Computed values

## orthorhombic HfZrTi2O8 [Amm2]
MACE-MPA-0 (machine-learned potential) results
volume of the unit cell: 261.5 Å³
number of atoms in the cell: 24

## monoclinic MnAsO2(OH) [Cc]
BEEF-vdW results
volume of the unit cell (Z = 4): 315.6 Å³

## tetragonal Cs2TeCl2Br4 [I4/mmm]
DFT-LDA results
volume of the unit cell (Z = 2): 565.2 Å³

## antiperovskite Er3TlC [Pm-3m]
r2SCAN meta-GGA results
volume of the unit cell: 112.9 Å³
number of atoms in the cell: 5
volume per atom: 22.58 Å³

## triclinic HfScAu8Zn2 [P-1]
DFT (PBEsol) results
volume of the unit cell (Z = 1): 204.2 Å³
volume per atom: 17.01 Å³

## orthorhombic Co3RuGa4 [Pmmm]
r2SCAN meta-GGA results
volume of the unit cell: 97.76 Å³
number of formula units Z: 1
volume per atom: 12.22 Å³

## rhombohedral CdS (cadmium sulfide) [R-3m]
r2SCAN+D3(BJ) results
volume of the unit cell (hexagonal axes, 12 atoms): 293.6 Å³

## W2Rh3Zn [P4/mmm]
MS2 results
volume of the unit cell: 83.68 Å³
number of atoms in the cell: 6

## tetragonal Rb2PoBr2Cl4 [I4/m]
r2SCAN+rVV10 results
volume of the unit cell (18 atoms): 572.4 Å³

## rhombohedral Hg3Zn2Se5 [R3m]
DFT (PBEsol) results
volume of the unit cell (hexagonal axes): 784.6 Å³
number of formula units Z: 3

## monoclinic Sr2CdO2I2 [P2_1/c]
r2SCAN+rVV10 results
volume of the unit cell: 350.4 Å³
number of formula units Z: 2

## monoclinic C8H4P2 [P2_1/c]
rVV10 results
remark: doubtful: it relaxed to a cell whose proportions differ from the given one's by over 8%
volume of the unit cell (28 atoms): 389.6 Å³
volume per atom: 13.92 Å³

## V2Mo5 [C2/m]
r2SCAN meta-GGA results
volume of the unit cell: 208.7 Å³
number of atoms in the cell: 14

## hexagonal LiLuZn [P-62m]
SevenNet-l3i5 (machine-learned potential) results
volume of the unit cell (Z = 3): 180.8 Å³
volume per atom: 20.09 Å³

## Fe5Co6Ge [Immm]
r2SCAN meta-GGA results
volume of the unit cell (24 atoms): 277.0 Å³
volume per atom: 11.54 Å³

## trigonal YSnSbO6 [P321]
r2SCAN meta-GGA results
volume of the unit cell (Z = 3): 337.5 Å³

## orthorhombic MgIrRuNiC [Pmmm]
OFR2 results
volume of the unit cell (5 atoms): 61.97 Å³

## trigonal ScAl13N14 [P3]
r2SCAN meta-GGA results
volume of the unit cell: 298.2 Å³
number of formula units Z: 1

## monoclinic Al3PS3 [Pm]
r2SCAN meta-GGA results
volume of the unit cell (7 atoms): 149.7 Å³
volume per atom: 21.38 Å³

## tetragonal Lu2ZrInO [P4/mmm]
mBEEF results
volume of the unit cell: 97.85 Å³
number of atoms in the cell: 5

## HgTeO3 [P-1]
r2SCAN meta-GGA results
volume of the unit cell (Z = 4): 318.0 Å³
volume per atom: 15.90 Å³

## Ba2PCl [R-3m]
MACE-MPA-0 (machine-learned potential) results
volume of the unit cell (hexagonal axes, Z = 3): 429.4 Å³

## HfZrCu3 [Cmcm]
PET-MAD-S 1.6 (machine-learned potential) results
volume of the unit cell (20 atoms): 317.3 Å³

## tetragonal ScZrTi2As2 [I4mm]
TM results
volume of the unit cell (Z = 2): 209.9 Å³
volume per atom: 17.49 Å³